Computed values

| Crystal | Symmetry | Theory | Static dielectric constant ε0 |
|---|---|---|---|
| Li2ScZrN3 | R3m, No. 160 | DFT-r2SCAN | 33.2 |